[DFT (r2SCAN)] MgRhGe (#62): unscreened plasma energy of free electrons = 4.31 eV, least unscreened plasma energy over polarisations = 3.34 eV, lowest plasmon = 17.71 eV, plasmonic quality −ε1/ε2 at 633 nm = 0.27, sunlight absorbed by an opaque piece = 44 %, daylight through a 10 nm film = 31 %
[SevenNet-l3i5 (machine-learned potential)] MgZn2Se3 (#36): formation energy = -0.88 eV/atom
[DFT (r2SCAN)] LaYPd4Ge2 (#187): absorption of a small sphere in water (400 to 700 nm) = 21 μm²/μm³, absorption of a small sphere in water (700 to 1350 nm) = 9.4 μm²/μm³
[DFT (r2SCAN)] CaBi2TiO6 (#146): distance to the next valence band = 0.12 eV